formula & space group & theory & electron mean free path λ at 300 K (r2SCAN) [nm] \\
\hline
Zr2B2C & R-3m & phonons alone in r2SCAN, at 300 K & 35.8 \\